DFT results

crystal  symmetry  case  functional  surface ionization energy [eV]
α-cesium orthomolybdate  -  (0 0 1) slab  r²SCAN  5.70
cubic hafnium(IV) oxide  -  (2 1 1) slab, terminated by O (out of HfO2) over HfO (out of HfO2) and HfO2, from the bulk band edges  r²SCAN  7.60
strontium dioxide (SrO2)  I4/mmm, #139  (1 0 5) slab, terminated by a half layer of SrO2 over SrO2, from the bulk band edges  r²SCAN  4.27
Ca2NF  R-3m  (0001) surface  r²SCAN  3.55